Calculated properties

With r2SCAN, we obtain for Sc2GeO5 (No. 15) a linear strain along a (%) per 1% increase in volume of 0.29, a Δb/b (%) per 1% ΔV/V of 0.32 and a percent change in lattice parameter c per 1% change in volume of 0.39.

Calculations on Sm2SiO4Se (No. 57) with r2SCAN yield a linear strain along a (%) per 1% increase in volume of 0.33, a Δb/b (%) per 1% ΔV/V of 0.31 and a percent change in lattice parameter c per 1% change in volume of 0.36.